Calculated properties

compound & functional & acoustic-phonon share of the inverse hole mobility 1/μh (nearest 5%) [%] & hole transport lifetime τtr [fs] & mobility of holes along the most favourable axis, computed using full matrix elements [cm²/(V s)] & magnitude of the Seebeck coefficient at a hole concentration of 10¹⁸ cm⁻³ in that model [μV K⁻¹] & hole density-of-states effective mass (HSE06 bands) [mₑ] & μ(m*_DOS/m0)^(3/2) for holes [cm²/(V s)] \\
\hline
zincblende magnesium selenide & PBEsol, with HSE06's band energies & 25 & 13 & 17 & 540 & 2.11 & 52 \\